First-principles data

formula; space group; theory; result
cubic HfTiNb2; F-43m; r2SCAN meta-GGA; "magnitude of the spin contribution to the hafnium magnetic moment in the presence of SOC 0.21 μB; magnitude of the spin contribution to the titanium magnetic moment in the presence of SOC 1.11 μB; net spin moment with SOC 1.45 μB per formula unit"
monoclinic MnAg2Au8; C2/m; r2SCAN meta-GGA; "magnitude of the spin contribution to the manganese magnetic moment in the presence of SOC 4.33 μB; net spin moment with SOC 4.48 μB per formula unit"